With DFT (r2SCAN), we obtain for Cd₂TiO₄ in Fd-3m, cubic a r2SCAN band gap without spin-orbit coupling of 2.94 eV. With DFT (r2SCAN), we obtain for Cu₂TeBr₆ in R-3, rhombohedral a r2SCAN band gap without spin-orbit coupling of 1.42 eV. Calculations on Ta3O7F in Cmmm with DFT (r2SCAN) yield a r2SCAN band gap without spin-orbit coupling of 2.52 eV. Calculations on C₁₁H₁₉NO₈ in P2₁, monoclinic with DFT (r2SCAN) yield a r2SCAN band gap without spin-orbit coupling of 3.77 eV. With DFT (r2SCAN), we obtain for TlPaCl₆ in C2/m, monoclinic a r2SCAN band gap without spin-orbit coupling of 2.61 eV. With DFT (r2SCAN), we obtain for Li2(OH)Cl in P4mm a r2SCAN band gap without spin-orbit coupling of 6.10 eV.